Computed values

Calculations on tetragonal Sc5Co4Pt (space group P4/mmm) with r2SCAN+rVV10 yield an enthalpy of formation of -0.54 eV/atom.
Calculations on NpSi2 (space group I41/amd) with r²SCAN yield a ρλ along the worst axis of 20.0 ×10⁻¹⁶ Ω m².
Calculations on monoclinic Li3Ce2ZrS6 (space group C2/m) with HSE06 yield a calculated energy band gap of 0.00 eV.
Calculations on Hf2Ti2PdCu (space group Cmmm) (1 + 1 superlattice) with MS-PBEl yield an electronic density of states near the Fermi level (within about 0.4 eV) of 0.672 states/eV per atom.